Computed values

HSE predicts that BiO₂Rb (space group #15) has a mean atomic volume of 22.1 Å³/atom.
r2SCAN+rVV10 gives RbSe₄Y (space group #125) a magnetic moment of 0.00 μB per atom.
In the lab, CoKO2 (tetragonal, P4/nmm) shows a density of 3.65 g/cm³ (powder, directly measured, not X-ray density). r2SCAN+U predicts that CoKO₂ (space group #166) has a crystallographic density Dx of 4.90 g/cm³ and a signed distance to the hull of all other phases (positive above) of 76 meV per atom.
r²SCAN gives Na2ZnGeO4 (space group Pc) a maximum electromechanical coupling coefficient k_t² of 12.3 %, a highest longitudinal piezoelectric charge constant of 16.9 pC/N, a piezoelectric coefficient e33 along the direction of its maximum of 0.95 C/m², a max. clamped-film piezoelectric constant e31,f of 1.12 C/m², a g33,max of 205.7 mV m/N and a maximum energy harvesting figure of merit e31,f²/ε of 18.9 GPa.
MACE-MPA-0+D3(BJ) (machine-learned potential) predicts that a nanosheet of CdCl₄Mg (space group #12) (thickness of 2 layers) has a cleavage energy Ecl of 0.22 J/m2.
r²SCAN gives Li₃MnN₄Sr₂ (space group #15) a crystallographic density Dx of 4.14 g/cm³, a signed distance to the hull of all other phases (positive above) of -33 meV per atom and a cohesive energy per atom of 3.86 eV atom⁻¹.
r²SCAN gives Mg₅Sn₃Sr (space group #38) a highest Γ-point phonon frequency without LO–TO splitting of 272 cm^-1, a lowest optical phonon frequency of 68 cm^-1 and a frequency of Sr vibrating in phase with its periodic images of 120 cm^-1.
PET-MAD-S 1.6 (machine-learned potential) predicts that C₂MoTa₃ (space group #156) has a VRH shear modulus G of 109.7 GPa, a Young's modulus (Voigt–Reuss–Hill average) of 286.2 GPa, an elastic tensor component C11 of 413.7 GPa, an elastic tensor component C12 of 134.1 GPa, an elastic tensor component C13 of 164.8 GPa and an elastic tensor component C33 of 450.1 GPa.
r²SCAN gives YScIn2N4 (space group I-4m2) an electron effective mass m* of 0.21 m0.
r²SCAN predicts that antiperovskite CGaMn₃ (non-spin-polarized) has a formation enthalpy of 0.26 eV atom⁻¹.
r2SCAN+U gives delafossite AgCoO2 (space group R-3m) (temperature: 300) a maximum directional κL at 300 K from the r2SCAN+U phonon Boltzmann transport equation of 97.44 W m-1 K-1, a κ_lat along the lowest-conductivity axis (T = 300 K, BTE, r²SCAN+U) of 41.99 W m-1 K-1, a ratio of maximum to minimum directional lattice thermal conductivity at 300 K from the Boltzmann transport equation with r2SCAN+U of 2.32, an average κL at 300 K without isotope scattering (r2SCAN+U, phonon BTE) of 80.09 W m-1 K-1, a mean relative phonon linewidth at 300 K (BTE, r2SCAN+U) of 0.4 % and a relative contribution of phonon coherences to the lattice thermal conductivity at 300 K (BTE, r2SCAN+U) of 0.0 %.
HSE06@PBE gives layered α-AlLiO₂ (under 1.5 GPa pressure) a calculated band-gap energy of 8.40 eV.
r2SCAN+U gives CsVF4 (space group P4/mmm) a crystallographic density Dx of 4.23 g/cm³ and a signed distance to the hull of all other phases (positive above) of 11 meV per atom.
r²SCAN predicts that Au₄N₃Ti₄ (space group #166) has a crystallographic density Dx of 11.75 g/cm³, a cohesive energy per atom of 5.43 eV atom⁻¹ and a DOS at EF of 0.433 per eV per atom.
r²SCAN gives BCo₃Hf (space group #221) (non-spin-polarized) a rigidity modulus of 116 GPa and an elastic modulus (E) of 298 GPa.
r²SCAN predicts that N₂SrZr (space group #166) has a formation enthalpy of -1.56 eV atom⁻¹.